Calculations on C10H14CuIS2 in No. 12 with r²SCAN+rVV10 yield a layer ionisation energy of 4.36 eV, a layer electron affinity of 2.23 eV, a layer thickness between outermost nuclei of 8.04 Å, a layer spacing in the crystal of 6.98 Å and a shortest contact between layers of 2.11 Å.